We ran r2SCAN+U+rVV10 on Cs$_{2}$TlCu$_{2}$Cl$_{6}$ in C2/m and found that its N(E$_{F}$) with SOC is 0.26 per eV per atom.
When NaPtUSe3 in Cmcm is calculated with r²SCAN, the N(E$_{F}$) with SOC is 0.50 per eV per atom.
We ran r²SCAN on a (20$\bar{1}$) slab of Ce$_{3}$Si$_{2}$S$_{8}$Br in C2/c (S-terminated, with S, S and S beneath) and found that its filled surface-state position with respect to the VB maximum is 0.20 eV, its lowest empty surface level below the bottom of the conduction band is 0.19 eV and its mean tensile surface stress (τ$_{11}$ + τ$_{22}$)/2 is 0.8 N/m.
When Rb2CuCr4O14·2H2O in P-1 is calculated with r²SCAN, the elastic tensor component C$_{44}$ is 8.9 GPa, the elastic tensor component C$_{55}$ is 8.7 GPa, the elastic tensor component C$_{66}$ is 12.3 GPa, the elastic tensor component C$_{14}$ is 0.7 GPa, the elastic tensor component C$_{15}$ is 1.2 GPa and the elastic tensor component C$_{16}$ is 5.7 GPa.
We ran MS-B86bl on K$_{2}$CdGeSe$_{4}$ in I$\bar{4}$ and found that its E$_{onset}$ (α = 10 μm⁻¹) is 2.723 eV, its reflectance at 589 nm is 20.09 %, its 589 nm refractive index is 2.624, its absorption index k at 589 nm is 0.032, its 193 nm refractive index is 1.970 and its absorption index k at 193 nm is 1.597.
We ran r²SCAN on a (10$\bar{1}$1) slab of Zr$_{4}$GaC$_{2}$ in P6$_{3}$/mmc and found that its surface energy γ is 1.9 J/m².
We ran r2SCAN+U on KTl$_{2}$MoF$_{6}$ in Fm$\bar{3}$m and found that its molybdenum site moment is 1.73 μB and its fluorine site moment is 0.03 μB.
When SrYCuSe$_{3}$ in Cmcm is calculated with HSE06 + spin-orbit coupling, the Seebeck coefficient S (undoped, DOS scattering, 900 K) is -617 uV/K.
When a (001) slab of Mn$_{13}$Si$_{3}$ in P4mm (terminated by 4 Mn, with Mn$_{2}$Si beneath and, on the other side, Mn-terminated, with 2 Si, Mn, 4 Mn and Mn beneath) is calculated with r²SCAN, the mean surface excess energy per unit area is 1.85 J/m² and the average isotropic surface stress (positive = tensile) is 0.6 N/m.
We ran r2SCAN+rVV10 on a Cd(0001)/Pt$_{2}$Si(101) stack and found that its work of separation is 1.89 J/m², its interfacial work of adhesion (bounded above by 2γ of the metal) is 0.92 J/m², its equilibrium contact angle is 0 deg and its separation between the metal and substrate slabs is 2.22 Å.
We ran r²SCAN on the (100) surface of K3GaS3 in P21/c and found that its surface ionization potential is 4.1 eV.
We ran r²SCAN on the (10-11) surface of ErMn2 in P63/mmc (ending in Mn over Mn and ErMn) and found that its work function is 3.5 eV.
We ran r²SCAN on Rh6Zn5Al in Cmmm and found that its unscreened plasma frequency is 6.38 eV, its rms electron group velocity at E$_{F}$ is 7.30 ×10⁵ m/s, its product of resistivity and mean free path is 9.16 ×10⁻¹⁶ Ω m², its ħω_p,min is 6.11 eV, its maximum plasma energy ħω_p is 6.71 eV and its resistivity × MFP along the best axis is 8.45 ×10⁻¹⁶ Ω m².
We ran HSE06+D3 on defect chalcopyrite ZnGa$_{2}$S$_{4}$ and found that its cell volume per atom is 20 Å³ per atom.
When Ba$_{2}$CdTeO$_{6}$ in R$\bar{3}$ (+1.2% (0001) biaxial strain) is calculated with r²SCAN, the lowest Γ-point phonon frequency excluding acoustic modes (imaginary reported as negative) is 58.54 cm⁻¹, the average ε$_{∞}$ is 4.141 and the n$_{avg}$ (long-wavelength limit, mean over directions) is 2.035.
We ran r²SCAN on V4MoRu in P4/mmm (remark: metallic, and in good metals electrons carry most of the heat) and found that its bulk/shear modulus ratio is 2.62, its longitudinal speed of sound is 6.61 km s⁻¹, its transverse sound velocity is 3.33 km s⁻¹, its Debye sound velocity v$_{D}$ is 3.73 km s⁻¹, its Debye temp. is 466 K and its minimum lattice thermal conductivity is 1.3 W m⁻¹ K⁻¹.
We ran HSE06 + spin-orbit coupling on valence-band holes in PtSnSe in Pca2$_{1}$ and found that its S at carrier concentration 1e+18 cm⁻³ and T = 300 K is 540 uV/K, its S at carrier concentration 1e+19 cm⁻³ and T = 300 K is 347 uV/K, its S at carrier concentration 1e+20 cm⁻³ and T = 300 K is 178 uV/K and its S at carrier concentration 1e+21 cm⁻³ and T = 300 K is 56 uV/K.
When K$_{6}$CdTe$_{4}$ in P6$_{3}$mc is calculated with r2SCAN+rVV10 and r2SCAN, the strongest infrared line wavenumber is 111 cm⁻¹, the intensity of the strongest IR band is 317 km/mol, the sum of IR intensities is 962 km/mol and the largest ω$_{LO}$ among the polar modes is 166 cm⁻¹.
We ran r2SCAN+U on NaCoInF$_{6}$ in P$\bar{3}$1c and found that its rigidity modulus is 21.8 GPa, its elastic modulus (E) is 56.3 GPa, its Poisson ratio (ν) is 0.29, its mass density is 4.23 g/cm^3, its bulk modulus −V(∂P/∂V) is 37.6 GPa and its universal elastic anisotropy index is 0.90.
When RuPSe in P2$_{1}$/c is calculated with HSE06 + spin-orbit coupling, the Seebeck coefficient S (undoped, DOS scattering, 600 K) is 526 uV/K and the Seebeck coefficient S (undoped, DOS scattering, 900 K) is 360 uV/K.
We ran r2SCAN+rVV10 on ScRh$_{3}$(100)/Mo$_{2}$N(001) and found that its work of separation is 4.06 J/m², its d$_{min}$ (film–substrate) is 2.18 Å and its contact potential V$_{c}$ is 1.24 eV.
We ran r2SCAN+U on CaCoP$_{2}$O$_{7}$ in P$\bar{1}$ (at 600 kelvin) and found that its intragranular κ$_{lat}$ along the a axis (grain size 100 nm) is 1.2 W m⁻¹ K⁻¹, its grain-interior phonon thermal conductivity parallel to b at 100 nm grain size is 1.5 W m⁻¹ K⁻¹ and its lattice contribution to the thermal conductivity along c within one grain of size 100 nm is 1.4 W m⁻¹ K⁻¹.
We ran r²SCAN on FrAuTl$_{2}$ in Cmcm and found that its reflectance at 450 nm is 43 %, its reflectance at 550 nm is 42 %, its reflectance at 633 nm is 39 % and its reflectance at 650 nm is 38 %.
We ran PET-OMat-S (machine-learned potential) on Cd5S2Se3 in R3m (-0.5% biaxial strain in the (0001) plane) (remark: without LO-TO splitting) and found that its maximum zone-center phonon frequency (no LO-TO splitting) is 274 cm⁻¹.
When CaMn$_{2}$SnO$_{6}$ in R3 is calculated with HSE, the electronic part of the relative permittivity (ε$_{el}$) is 5.92, the refraction index is 2.43, the linear birefringence is 0.146, the sub-bandgap reflectance is 0.174 and the electronic contribution to the polarizability is 17.3 Å³ per formula unit.
When nitrogen replacing oxygen in Bi2 Cu1 O6 Sb1 in P21/c, monoclinic (site 4e at 0.36 0.05 0.23) is calculated with r2SCAN with HSE06 band edges (remark: further charges may be stable), the zero-phonon line for electron capture in charge state 0 is 2.17 eV, the reorganisation energy λ for electron capture by a centre of charge 0 is 0.55 eV, the average phonon energy ⟨ħω⟩ for electron trapping at a defect of charge 0 is 41 meV, the lower bound to the Huang-Rhys S factor for electron capture at a centre in charge state 0 is 13.3, the classical nonradiative multiphonon (NMP) barrier for electron capture in charge state 0 is 1.18 eV and the emission peak energy for radiative electron capture in charge state 0 is 1.62 eV.
We ran PBE0 on NaOsO3 in Pnma and found that its cell volume per atom is 11 Å³ per atom.
We ran r2SCAN+rVV10 with HSE06 band edges on Sb on Te's site in CdAlSbTe in R3m (in the growth that favours it most) and found that its ΔE$_{f}$(q = 0) with the Fermi energy at the VBM is 0.92 eV and its ΔE$_{f}$(q = -1) with the Fermi energy at the VBM is 1.10 eV.
We ran HSE on InAl$_{2}$PAs$_{2}$ in Imm2 (pressurized to 4 GPa) and found that its calculated bandgap is 2.1 eV.
We ran r2SCAN+U on a (010) slab of purpurite (MnPO$_{4}$) (O-terminated, with MnPO$_{2}$ beneath) and found that its displacement of surface oxygen atoms away from the middle of the slab is -0.17 Å.
We ran r²SCAN on CuZn$_{3}$Ga in Cmcm and found that its EFG V$_{zz}$ (Cu) is 1.16 ×10²¹ V/m², its Cu quadrupolar asymmetry parameter η$_{Q}$ is 0.78, its Cu quadrupolar coupling magnitude is 6.15 MHz, its highest ν$_{NQR}$(Cu) is 3.37 MHz, its EFG V$_{zz}$ (Ga) is 6.31 ×10²¹ V/m² and its Ga quadrupolar asymmetry parameter η$_{Q}$ is 0.66.
When Ag(111)/LaZn(111) is calculated with r2SCAN+rVV10, the work of separation is 2.04 J/m², the d$_{min}$ (film–substrate) is 2.56 Å and the contact potential V$_{c}$ is 1.02 eV.